1. hafnium pyroarsenate [C2, No. 5], He interstitial (He$_{i}$): r2SCAN (remark: in a cell of 20 atoms) binding energy for single-He insertion -0.31 eV, relaxation volume of one He interstitial 3.5 Å³